r2SCAN predicts that GaNi2Ti2 [P42/mnm] has a convex hull distance ΔE_hull of 0.0 meV/atom, a cohesion energy of 4.82 eV/atom, a DOS at the Fermi level of 0.68 per eV per atom, a γ_band of 8.00 mJ/(mol K²) and a calculated density of 6.89 g/cm^3.
r2SCAN gives Ir2MnTi [Fm-3m] a convex hull distance ΔE_hull of 0.0 meV/atom, a cohesion energy of 6.32 eV/atom, a DOS at the Fermi level of 0.12 per eV per atom, a γ_band of 1.12 mJ/(mol K²), a calculated density of 13.97 g/cm^3 and a formation energy with SOC of -0.763 eV/atom.
r2SCAN gives BCuIr2 [Cmcm] a convex hull distance ΔE_hull of 24 meV/atom, a cohesion energy of 6.22 eV/atom, a DOS at the Fermi level of 0.61 per eV per atom, a γ_band of 5.72 mJ/(mol K²), a calculated density of 16.13 g/cm^3 and a formation energy with SOC of -0.124 eV/atom.
r2SCAN gives ScMo [P4/nmm] a convex hull distance ΔE_hull of 19 meV/atom, a cohesion energy of 4.81 eV/atom, a DOS at the Fermi level of 0.68 per eV per atom, a γ_band of 3.22 mJ/(mol K²) and a calculated density of 5.99 g/cm^3.
r2SCAN predicts that Cu3Sn6Y2 [I4mm] has a convex hull distance ΔE_hull of 36 meV/atom, a cohesion energy of 3.93 eV/atom, a DOS at the Fermi level of 0.28 per eV per atom, a γ_band of 7.3 mJ/(mol K²), a calculated density of 7.28 g/cm^3 and a formation energy with SOC of -0.341 eV/atom.
r2SCAN gives In3Mg2Sr3 [Cmcm] a convex hull distance ΔE_hull of 31 meV/atom, a cohesion energy of 2.43 eV/atom, a DOS at the Fermi level of 0.69 per eV per atom, a γ_band of 12.96 mJ/(mol K²) and a calculated density of 4.23 g/cm^3.
r2SCAN predicts that AlAu3La [P63/mmc] has a convex hull distance ΔE_hull of 62 meV/atom, a cohesion energy of 4.28 eV/atom, a DOS at the Fermi level of 0.74 per eV per atom, a γ_band of 8.70 mJ/(mol K²), a calculated density of 11.73 g/cm^3 and a formation energy with SOC of -0.739 eV/atom.
r2SCAN predicts that GaHfRu2 [P4/mmm] has a convex hull distance ΔE_hull of 9 meV/atom, a cohesion energy of 6.10 eV/atom, a DOS at the Fermi level of 0.50 per eV per atom, a γ_band of 4.72 mJ/(mol K²), a calculated density of 12.39 g/cm^3 and a formation energy with SOC of -0.653 eV/atom.
r2SCAN predicts that Ag3Al2Yb [Cmmm] has a convex hull distance ΔE_hull of 0.0 meV/atom, a cohesion energy of 3.25 eV/atom, a DOS at the Fermi level of 0.57 per eV per atom, a γ_band of 8.04 mJ/(mol K²), a calculated density of 7.93 g/cm^3 and a formation energy with SOC of -0.286 eV/atom.
r2SCAN predicts that CrAu8Zn2 [C2/m] has a convex hull distance ΔE_hull of 14 meV/atom, a cohesion energy of 3.20 eV/atom, a DOS at the Fermi level of 0.30 per eV per atom, a γ_band of 7.9 mJ/(mol K²), a calculated density of 15.89 g/cm^3 and a formation energy with SOC of -0.132 eV/atom.
r2SCAN predicts that La3Ru2Zn9 [Immm] has a convex hull distance ΔE_hull of 52 meV/atom, a cohesion energy of 2.99 eV/atom, a DOS at the Fermi level of 0.61 per eV per atom, a γ_band of 20.0 mJ/(mol K²) and a calculated density of 7.61 g/cm^3.
r2SCAN gives GaIr2Y4 [R-3m] a convex hull distance ΔE_hull of 62 meV/atom, a cohesion energy of 5.56 eV/atom, a DOS at the Fermi level of 0.52 per eV per atom, a γ_band of 8.54 mJ/(mol K²), a calculated density of 8.29 g/cm^3 and a formation energy with SOC of -0.758 eV/atom.
r2SCAN+rVV10 predicts that BaPtSr [P3m1] has a convex hull distance ΔE_hull of 35 meV/atom, a cohesion energy of 4.07 eV/atom, a DOS at the Fermi level of 0.38 per eV per atom, a γ_band of 2.70 mJ/(mol K²), a calculated density of 5.62 g/cm^3 and a formation energy with SOC of -0.585 eV/atom.
r2SCAN predicts that PdTi3Zn4 [Pmmn] has a convex hull distance ΔE_hull of 97 meV/atom, a cohesion energy of 3.28 eV/atom, a DOS at the Fermi level of 0.50 per eV per atom, a γ_band of 9.44 mJ/(mol K²) and a calculated density of 7.07 g/cm^3.
r2SCAN predicts that SrYMg6 [Amm2] has a convex hull distance ΔE_hull of 67 meV/atom, a cohesion energy of 2.05 eV/atom, a DOS at the Fermi level of 0.72 per eV per atom, a γ_band of 13.52 mJ/(mol K²) and a calculated density of 2.46 g/cm^3.
r2SCAN gives Hf6InSb2 [P-62m] a convex hull distance ΔE_hull of 49 meV/atom, a cohesion energy of 5.47 eV/atom, a DOS at the Fermi level of 0.30 per eV per atom, a γ_band of 6.39 mJ/(mol K²), a calculated density of 11.99 g/cm^3 and a formation energy with SOC of -0.395 eV/atom.
r2SCAN gives FeIrNb [Imma] a convex hull distance ΔE_hull of 63 meV/atom, a cohesion energy of 6.40 eV/atom, a DOS at the Fermi level of 0.83 per eV per atom, a γ_band of 5.85 mJ/(mol K²), a calculated density of 12.75 g/cm^3 and a formation energy with SOC of -0.341 eV/atom.
r2SCAN gives Ag2Ga3La2 [C2/m] a convex hull distance ΔE_hull of 132 meV/atom, a cohesion energy of 3.64 eV/atom, a DOS at the Fermi level of 0.57 per eV per atom, a γ_band of 9.45 mJ/(mol K²) and a calculated density of 7.46 g/cm^3.
r2SCAN predicts that CoGaNbRh [F-43m] has a convex hull distance ΔE_hull of 26 meV/atom, a cohesion energy of 5.35 eV/atom, a DOS at the Fermi level of 0.12 per eV per atom, a γ_band of 1.16 mJ/(mol K²) and a calculated density of 9.50 g/cm^3.
r2SCAN gives Mn2Si3Ti3 [Cmcm] a convex hull distance ΔE_hull of 86 meV/atom, a cohesion energy of 4.93 eV/atom, a DOS at the Fermi level of 0.69 per eV per atom, a γ_band of 13.04 mJ/(mol K²) and a calculated density of 4.87 g/cm^3.
r2SCAN gives MoNb2Ta [F-43m] a convex hull distance ΔE_hull of 35 meV/atom, a cohesion energy of 6.68 eV/atom, a DOS at the Fermi level of 1.07 per eV per atom, a γ_band of 10.12 mJ/(mol K²), a calculated density of 11.12 g/cm^3 and a formation energy with SOC of -0.069 eV/atom.
r2SCAN predicts that Ti5WZn4 [P4/mmm] has a convex hull distance ΔE_hull of 24 meV/atom, a cohesion energy of 3.93 eV/atom, a DOS at the Fermi level of 0.51 per eV per atom, a γ_band of 12.1 mJ/(mol K²), a calculated density of 7.29 g/cm^3 and a formation energy with SOC of -0.195 eV/atom.
r2SCAN gives CrPd5Zn2 [Pbam] a convex hull distance ΔE_hull of 54 meV/atom, a cohesion energy of 3.71 eV/atom, a DOS at the Fermi level of 0.46 per eV per atom, a γ_band of 8.64 mJ/(mol K²) and a calculated density of 10.23 g/cm^3.
r2SCAN gives GePt2Zr [Cmcm] a convex hull distance ΔE_hull of 63 meV/atom, a cohesion energy of 6.18 eV/atom, a DOS at the Fermi level of 0.42 per eV per atom, a γ_band of 4.00 mJ/(mol K²), a calculated density of 13.67 g/cm^3 and a formation energy with SOC of -0.928 eV/atom.
r2SCAN gives HfIr3Y2 [P4/mmm] a convex hull distance ΔE_hull of 1 meV/atom, a cohesion energy of 6.92 eV/atom, a DOS at the Fermi level of 0.41 per eV per atom, a γ_band of 5.82 mJ/(mol K²), a calculated density of 13.51 g/cm^3 and a formation energy with SOC of -0.910 eV/atom.
r2SCAN predicts that In2N2Ti3Zr [P3m1] has a convex hull distance ΔE_hull of 20 meV/atom, a cohesion energy of 5.46 eV/atom, a DOS at the Fermi level of 0.45 per eV per atom, a γ_band of 8.40 mJ/(mol K²) and a calculated density of 6.76 g/cm^3.
r2SCAN gives Pb2MnSbO8 [C2/m] a convex hull distance ΔE_hull of 112 meV/atom, a cohesion energy of 4.19 eV/atom, a DOS at the Fermi level of 0.07 per eV per atom, a γ_band of 2.0 mJ/(mol K²), a calculated density of 7.96 g/cm^3 and a formation energy with SOC of -1.299 eV/atom.
r2SCAN predicts that Ce2N6PaSr3 [C2/m] has a convex hull distance ΔE_hull of 0.0 meV/atom, a cohesion energy of 5.54 eV/atom, a DOS at the Fermi level of 0.63 per eV per atom, a γ_band of 17.9 mJ/(mol K²), a calculated density of 6.88 g/cm^3 and a formation energy with SOC of -1.512 eV/atom.
r2SCAN+U gives Ba4FeIr2O10 [Cmc21] a convex hull distance ΔE_hull of 0.0 meV/atom, a DOS at the Fermi level of 0.23 per eV per atom, a γ_band of 9.2 mJ/(mol K²), a calculated density of 7.53 g/cm^3 and a formation energy with SOC of -2.188 eV/atom.
r2SCAN predicts that CHfNb [Pmn21] has a convex hull distance ΔE_hull of 102 meV/atom, a cohesion energy of 7.44 eV/atom, a DOS at the Fermi level of 0.35 per eV per atom, a γ_band of 2.49 mJ/(mol K²), a calculated density of 10.35 g/cm^3 and a formation energy with SOC of -0.635 eV/atom.
r2SCAN predicts that ZrCoGe3 [Cmmm] has a convex hull distance ΔE_hull of 60 meV/atom, a cohesion energy of 4.77 eV/atom, a DOS at the Fermi level of 0.30 per eV per atom, a γ_band of 3.50 mJ/(mol K²) and a calculated density of 7.42 g/cm^3.
r2SCAN predicts that Ni7ZnSb2 [I4/mmm] has a convex hull distance ΔE_hull of 97 meV/atom, a cohesion energy of 3.97 eV/atom, a DOS at the Fermi level of 0.71 per eV per atom, a γ_band of 16.6 mJ/(mol K²), a calculated density of 8.74 g/cm^3 and a formation energy with SOC of -0.054 eV/atom.